Formula & Symmetry & Functional & Result \\
\hline
Cu4BrCl3 & P-43m & PET-OMAD-S (machine-learned potential) & unit cell volume (8 atoms) 154.1 Å³; volume per atom 19.26 Å³ \\
SnPb2GeSe4 & P4/mmm & DFT-r2SCAN & unit cell volume (8 atoms) 219.0 Å³; volume per atom 27.37 Å³ \\
Mg2LaTaSe6 & R-3 & DFT-r2SCAN & unit cell volume (hexagonal axes) 780.9 Å³; number of formula units Z 3 \\
NbTi2AlB & P4/mmm & MS-B86bl & unit cell volume 79.22 Å³; number of atoms in the cell 5; volume per atom 15.84 Å³ \\
Hf3ZrN3 & R3m & DFT-HSE06 & unit cell volume (hexagonal axes, 21 atoms) 280.6 Å³; volume per atom 13.36 Å³ \\
Be2Cd2STe3 & Pmm2 & DFT-HSE06 & unit cell volume 207.4 Å³; number of formula units Z 1 \\
AgBrCl & P21/m & vdW-DF3-opt2 & unit cell volume 153.3 Å³; number of formula units Z 2 \\
Lu2O3 & C2/m & PBE0 & unit cell volume (20 atoms) 282.2 Å³ \\
RbO2I & Cmcm & DFT-HSE06 & unit cell volume (16 atoms) 357.3 Å³; volume per atom 22.33 Å³ \\
GeSi2 & P3m1 & DFT-r2SCAN & unit cell volume (Z = 2) 125.5 Å³ \\
CO2 (carbon dioxide) & R-3c & PET-MAD-S 1.6+D3(BJ) (machine-learned potential) & unit cell volume (hexagonal axes, Z = 24) 1024 Å³ \\
SrCuC & P-1 & DFT-r2SCAN & unit cell volume (Z = 24) 1338 Å³ \\
Sr2BiI & Imma & DFT-r2SCAN & unit cell volume (Z = 8) 1296 Å³ \\
Cd2ZnN2 & I4/mmm & PET-MAD-S 1.6 (machine-learned potential) & unit cell volume 144.0 Å³; number of atoms in the cell 10; volume per atom 14.40 Å³ \\
Ca4Ir2PdPtZn2 & Cm & DFT-PBEsol & unit cell volume 401.8 Å³; number of atoms in the cell 20 \\
MnO (manganese monoxide) & P63/mmc & PBE+U & unit cell volume 184.2 Å³; number of formula units Z 8; volume per atom 11.51 Å³ \\